crystal  functional  result
PbO on phosphorene  HSE06 with r²SCAN's spin-orbit shift  theoretical energy gap of phosphorene 1.55 eV; theoretical energy gap of PbO 3.56 eV
monolayer Mg(OH)$_2$ stacked on monolayer PtSSe  HSE06 with r²SCAN's spin-orbit shift  theoretical energy gap of PtSSe 2.11 eV; theoretical energy gap of Mg(OH)$_2$ 4.69 eV